DFT (r2SCAN) gives SrZnIn2Pb (I4mm) a formation energy of -0.35 eV/atom.

r2SCAN+U predicts that Np(OH)2Cl (P2_1/m) has a magnetic moment of 0.00 μB/atom.

DFT (PBEsol) predicts that LaLuCu2O2Se2 (P4mm) (-2% biaxial strain in the (100) plane) (remark: doubtful) has a static dielectric constant of 19.8.

DFT (r2SCAN) predicts that a neutral chlorine vacancy in Sm3Si2O6Cl5 (C2/m) (Cl-rich chemical potentials, position 8j, (x, y, z) = (0.11, 0.21, 0.42)) has a formation energy of 4.74 eV.